formula	symmetry	theory	result
InPdZr	Cmcm	r²SCAN+D3(BJ)-ATM	unit cell volume 230.2 Å³; number of atoms in the cell 12
Mg3HgO4	R-3m	PBEsol	volume of the conventional unit cell (hexagonal axes) 253.3 Å³; number of formula units Z 3; volume per atom 10.55 Å³
RuP4O11	P21/c	r²SCAN+rVV10	unit cell volume (Z = 4) 801.3 Å³; volume per atom 12.52 Å³
Al₄W₂La	I4/mmm	HISS+SOC	cell volume (Z = 2) 249.0 Å³
ZrIr2Ni	P4/mmm	r²SCAN+rVV10	unit-cell volume (Z = 1) 58.28 Å³; volume per atom 14.57 Å³
SnY₂CaO₆	P1	PBE	unit-cell volume (20 atoms) 292.4 Å³
Zn₂Be	P4/mmm	r2SCAN	unit cell volume 40.80 Å³; number of formula units Z 1
BeTaB	I4₁md	r2SCAN	unit cell volume 118.3 Å³; number of formula units Z 4
AuCsSe	Cmcm	MACE-MPA-0 (machine-learned potential)	cell volume V (12 atoms) 465.8 Å³
Al₅CaP₃	P2₁/m	r2SCAN	unit cell volume 1467 Å³; number of atoms in the cell 72; volume per atom 20.37 Å³
In₂Al₃P₂Sb₃	Cm	r2SCAN	conventional cell volume 554.9 Å³; number of formula units Z 2
Zr2TiS6	P-31m	r²SCAN+D4	volume of the unit cell 197.9 Å³; number of formula units Z 1; volume per atom 21.99 Å³
MoCoF₆	R3̄	r²SCAN+U	cell volume V (hexagonal axes) 319.9 Å³; number of atoms in the cell 24
Dy2MgTiO6	P21/c	HSE06	unit cell volume 224.0 Å³; number of atoms in the cell 20
Ga₃AlPt₄Mg₂	C2/c	PBEsol	conventional cell volume 662.1 Å³; number of formula units Z 4
CoNi2Sn4	C2/m	PBEsol	unit-cell volume 243.1 Å³; number of formula units Z 2; volume per atom 17.36 Å³